* cubic MnCoRhGe in #216: DFT-r2SCAN shortest Co–Ge bond length 2.55 Å, shortest Mn–Co bond length 2.55 Å, shortest Mn–Rh bond length 2.55 Å
* cubic Cu2Co3MnO8 in #198: r²SCAN+U shortest Cu–O bond length 1.87 Å, shortest Co–O bond length 1.89 Å, shortest Mn–O bond length 1.91 Å
* CoPt12Zn3 in P4/mmm: DFT-r2SCAN shortest Co–Pt bond length 2.73 Å, nearest-neighbour spacing d(Pt–Pt) 2.73 Å, shortest Pt–Zn bond length 2.74 Å
* monoclinic Rb3Tm2SbTe6 in #12: r²SCAN+rVV10 shortest Tm–Te bond length 3.06 Å, shortest Sb–Te bond length 3.08 Å, shortest Rb–Te bond length 3.60 Å
* La2IrB10 in Pbam: DFT-r2SCAN nearest-neighbour spacing d(B–B) 1.70 Å, shortest Ir–B bond length 2.24 Å, shortest La–B bond length 2.98 Å
* monoclinic PdRh2Te4 in #12: DFT-r2SCAN shortest Rh–Te bond length 2.63 Å, shortest Pd–Te bond length 2.79 Å
* orthorhombic LaRh2Bi in #62: DFT-r2SCAN nearest-neighbour spacing d(Rh–Rh) 2.71 Å, shortest Rh–Bi bond length 2.76 Å, shortest La–Rh bond length 2.79 Å
* low-temperature monoclinic BaBiO3 in #14: DFT-r2SCAN shortest Bi–O bond length 2.13 Å, shortest Ba–O bond length 2.70 Å
* monoclinic Li2SrNpF8 in #5: r²SCAN+U shortest Li–F bond length 1.89 Å, shortest Np–F bond length 2.24 Å, shortest Sr–F bond length 2.45 Å
* orthorhombic Ni2Cu3Zn3 in #47: DFT-r2SCAN nearest-neighbour spacing d(Cu–Cu) 2.51 Å, shortest Ni–Zn bond length 2.52 Å, shortest Cu–Zn bond length 2.53 Å
* orthorhombic La3Rh2Zn9 in #71: DFT-r2SCAN nearest-neighbour spacing d(Zn–Zn) 2.53 Å, shortest Rh–Zn bond length 2.58 Å, shortest La–Rh bond length 3.03 Å, shortest La–Zn bond length 3.06 Å
* LiPdF3 in Immm: DFT-r2SCAN shortest Li–F bond length 1.93 Å, shortest Pd–F bond length 1.94 Å
* VMn2Rh3 in Pmmm: DFT-r2SCAN shortest Mn–Rh bond length 2.62 Å, shortest V–Rh bond length 2.62 Å
* monoclinic Ir2Al8Si in #12: DFT-r2SCAN nearest-neighbour spacing d(Al–Al) 2.42 Å, shortest Al–Si bond length 2.53 Å, shortest Ir–Al bond length 2.53 Å
* monoclinic Nb4Ru5Pt in #12: DFT-r2SCAN shortest Nb–Ru bond length 2.61 Å, shortest Nb–Pt bond length 2.72 Å
* monoclinic ordered K0.5Na1.5TlI3 in #12: r²SCAN+rVV10 shortest Na–I bond length 3.21 Å, shortest K–I bond length 3.46 Å, shortest Tl–I bond length 3.47 Å
* tetragonal MgHf2Zr in #99: DFT-r2SCAN nearest-neighbour spacing d(Hf–Hf) 3.09 Å, nearest-neighbour spacing d(Mg–Mg) 3.13 Å, nearest-neighbour spacing d(Zr–Zr) 3.13 Å
* monoclinic CuMn(SeO4)2 in #12: r²SCAN+U shortest Se–O bond length 1.61 Å, shortest Cu–O bond length 1.99 Å, shortest Mn–O bond length 2.11 Å
* tetragonal WPdAu in #129: DFT-r2SCAN shortest W–Pd bond length 2.72 Å, nearest-neighbour spacing d(Au–Au) 2.76 Å
* monoclinic Ba2Ir2GaSn3 in #8: DFT-r2SCAN shortest Ir–Ga bond length 2.57 Å, shortest Ir–Sn bond length 2.70 Å, shortest Ba–Ir bond length 3.34 Å
* FrMnP4O12 in P21: r²SCAN+U shortest P–O bond length 1.46 Å, shortest Mn–O bond length 1.92 Å, shortest Fr–O bond length 3.01 Å
* rhombohedral Mn2Ti3W(PO4)6 in #146: r²SCAN+U shortest P–O bond length 1.50 Å, shortest Ti–O bond length 1.87 Å, shortest W–O bond length 2.07 Å, shortest Mn–O bond length 2.20 Å
* Zr2V2FeCo in Amm2: DFT-r2SCAN shortest V–Fe bond length 2.43 Å, nearest-neighbour spacing d(V–V) 2.49 Å, shortest Fe–Co bond length 2.51 Å, shortest Zr–Co bond length 2.84 Å
* tetragonal PtB in #139: DFT-r2SCAN nearest-neighbour spacing d(B–B) 1.71 Å, shortest Pt–B bond length 2.17 Å